HSE06 predicts that Mg₂₂.₆Si₁₅.₂Ta₃.₃O₅₄.₂N₄.₇ glass (remark: a learned potential made the glass) has a calculated energy gap including band tails of 4.848 eV.

r²SCAN+rVV10 predicts that Pm-3m TbMg(100) on R-3m AgInO2(01-12) (remark: this method failed a lab check: work of separation) has a work of separation of 4.76 J/m².

r2SCAN predicts that Ag1 Ge1 O6 Te1 in No. 15 (T/K = 300) has a phonon frequency below which 50% of the heat is carried for a grain size of 100 nm of 82 cm⁻¹ and a phonon frequency below which 90% of the heat is carried for a grain size of 100 nm of 246 cm⁻¹.

r2SCAN predicts that Al9 Hf2 Ni3 in No. 15 has a mean net atomic charge of Hf from Bader analysis of 1.02 e, a mean net atomic charge of Ni from Bader analysis of -3.25 e and a mean net atomic charge of Al from Bader analysis of 0.86 e.

r2SCAN predicts that Cu4Zr7S16 in R3m has a nearest-neighbour bond length d(Cu–S) of 2.27 angstrom and a nearest-neighbour bond length d(Zr–S) of 2.50 angstrom.

r²SCAN+rVV10 predicts that Au2 Bi4 Ni1 in No. 166 has a ratio of absorption cross-section to particle volume for a small sphere suspended in water at wavelengths of 400 to 700 nm of 12 μm²/μm³ and a ratio of absorption cross-section to particle volume for a small sphere suspended in water at wavelengths of 700 to 1350 nm of 3.0 μm²/μm³.

r2SCAN predicts that Nb1 Sc1 Si1 in No. 139 has an unsigned quadrupole coupling constant (QCC) of Nb of 21.6 MHz, a highest NQR transition frequency for Nb of 3.56 MHz, a V_zz at the Si nucleus of -1.21 ×10²¹ V/m² and an asymmetry parameter of the electric field gradient at Si of 0.00.

r2SCAN predicts that a nearest-neighbor W_Hf–V_Hf pair in m-hafnium oxide (remark: W_Hf–v_Hf can rearrange into a lower defect; v_Hf(-4) may not be converged) has a binding energy E_b for (W_Hf–V_Hf)²⁻ formed from W_Hf²⁺ + V_Hf⁴⁻ (positive = bound) of 2.43 eV and a binding energy E_b for (W_Hf–V_Hf)³⁻ formed from W_Hf⁺ + V_Hf⁴⁻ (positive = bound) of 1.34 eV.

HSE06 predicts that As3 Ca5 in No. 193 has a calculated electronic band gap of 0.00 eV.

r2SCAN gives Ge7 Hf4 In1 in No. 119 a distance between nearest germanium atoms of 2.64 angstrom, a nearest-neighbour bond length d(In–Ge) of 2.70 angstrom and a nearest-neighbour bond length d(Hf–Ge) of 2.75 angstrom.

r²SCAN with HSE06 band edges predicts that Al on Zn's site in Zn2SnSiAs4 in I-4 (site 2a at 0 0 0, in the growth that favours it most) has a formation energy (E_F = E_g/2) of 0.27 eV.

r2SCAN predicts that a Ti/CdS(0001) Schottky junction has an interfacial energy σ of -1.85 J/m².